First-principles data

inverse spinel Zn2SnO4 (P4122), O vacancy (V(O)), site 8d at 0.01 0.26 0.76; HSE06 (remark: further charges may be stable); zero-phonon line energy E_ZPL for capture of a hole by the defect with charge +1 2.33 eV; lattice relaxation energy for hole capture by the +1 charge state 1.18 eV; average vibrational quantum for hole capture by a center of charge +1 46 meV; lower limit of the Huang-Rhys parameter for hole capture at q = +1 25.7; classical barrier for nonradiative hole capture in charge state +1 0.28 eV; peak photon energy emitted if hole capture by the +1 charge state is radiative 1.15 eV
NbMn4Pt15 (P4/mmm); r2SCAN; net magnetization 0.73 T; spin polarisation at the Fermi level 18 %
Cr2CoNi6 (Fmmm); r2SCAN with spin–orbit coupling; spin part of the magnetisation 0.51 T
Sr5PbSe6 (C2/m); r2SCAN with spin–orbit coupling; energy separation of the spin-split valence bands 0.00 meV; valence-band spin-splitting constant 0.00 eV Å; CB spin splitting 0.00 meV; spin-splitting strength α in the conduction band 0.00 eV Å
CrMo2Te6 (C2/m); r2SCAN+rVV10; maximum local spin magnetic moment μ_spin within a sphere 2.95 μ_B
Li2H4O2BrI (Pmm2), +1% uniaxial strain along [001], other dimensions held; LDA; minimum optical phonon frequency ω_min at the Γ point (imaginary modes negative) 47.20 cm⁻¹; mean electronic dielectric constant ε∞ 3.396; mean long-wavelength refractive index 1.843
Ag3Au2Ga3 (Cmcm); r2SCAN; average QTAIM atomic volume of Ag 17.5 Å^3; average QTAIM atomic volume of Au 20.6 Å^3; average QTAIM atomic volume of Ga 14.9 Å^3
Sc2CoAgC (P4/mmm); r2SCAN; 11 component of the elastic stiffness tensor in Voigt notation 247 GPa; 12 component of the elastic stiffness tensor in Voigt notation 40.0 GPa; 13 component of the elastic stiffness tensor in Voigt notation 58.0 GPa; 33 component of the elastic stiffness tensor in Voigt notation 332 GPa; 44 component of the elastic stiffness tensor in Voigt notation 52.7 GPa; 66 component of the elastic stiffness tensor in Voigt notation 49.1 GPa
Nb2Ru2BiAs (Pm); r2SCAN; V/N 19 Å³/atom
Cs2TiTeS2 (Cmcm); r2SCAN+rVV10; formation energy from the elements -1.5 eV/atom
Cu2Ta4O11 (C2/c), temperature: 300; Boltzmann equation in PET-MAD, on a structure that the potential relaxed and DFT didn't; mean LTC at 300 K (phonon Boltzmann equation, machine-learned force field) 1.55 W m-1 K-1; κL along the highest-κL direction (BTE, MLIP, 300 K) 2.03 W m-1 K-1; phonon thermal conductivity κph in the direction where it is lowest, from the Boltzmann equation with an ML potential at 300 K 1.29 W m-1 K-1; highest-to-lowest directional ratio of lattice thermal conductivity κl at 300 K obtained by solving the BTE with a machine learning potential (MLP) 1.58; isotopically pure mean κL at 300 K (MLIP, BTE) 1.55 W m-1 K-1; mean relative phonon linewidth at 300 K (BTE, machine-learning potential) 5.42 %
Ba2FeSbO6 (Fm-3m), temperature: 300, grain: 50; Boltzmann equation in PET-OMat, on a structure that the potential relaxed and DFT didn't; κC/(κP + κC) at 300 K (phonon BTE, ML potential) 6.87 %; four-phonon scattering fraction for heat-carrying phonons at 300 K (BTE, MLIP) 6.6 %; phonon mean free path at 50% cumulative lattice thermal conductivity at 300 K (BTE, machine-learning potential) 17.5 nm; κph(300 K) along a from Boltzmann transport with a machine-learned force field 5.50 W m-1 K-1; κL along b at 300 K (BTE, MLIP) 5.50 W m-1 K-1; lattice thermal conductivity along the c axis at 300 K (BTE, MLIP) 5.50 W m-1 K-1
HfZrSnS6 (P312); HSE12s; computed E_gap 1.2 eV
Fe5CoPd4 (Cmmm); EAM (force field) (remark: without LO-TO splitting); ω_max(Γ) 250 cm⁻¹
Zr8Pt2AgAu (I4/mmm); MS2; density of electronic states g(E) within roughly 0.4 eV on either side of the Fermi level 0.630 states/eV per atom
W5Mo7 (C2/m); r2SCAN; mean imaginary part of the interband dielectric function from 800 to 2500 nm 21
LiPaPt6 (P4/mmm); r2SCAN; ε″ (interband, 3 eV) 19; ε″ (interband, 5 eV) 11
SiGa (Amm2); HSE06; formation energy from the elements 0.3 eV/atom
SiO2(100) [P41212]/Al(110) [Fm-3m] interface; r2SCAN+rVV10 (remark: an idealized interface; this method failed its lab check); ion-clamped inverse interfacial capacitance Ci⁻¹ 2.1 m²/F; clamped-ion EOT penalty 0.7 Å
V4CP3 (P-3m1); r2SCAN; formation energy from the elements -0.7 eV/atom
Cs2Tm2HfS6 (C2/m); r2SCAN+rVV10; formation energy from the elements -2.1 eV/atom
Ca5Si7 (P-62m); r2SCAN; shear modulus 35.9 GPa; Young's modulus E 90.3 GPa; Poisson coefficient 0.26; theoretical density 2.45 g/cm^3; B 62.0 GPa; universal anisotropy index A^U 0.26
RhCo3Ni (Imm2); HISS; density of electronic states g(E) within roughly 0.4 eV on either side of the Fermi level 0.309 states/eV per atom; highest spin moment of any atom 2.300 μ_B
GaTaO4 (C2/m), (001) surface, 19.1 Å film; r2SCAN; surface ionization potential 7.2 eV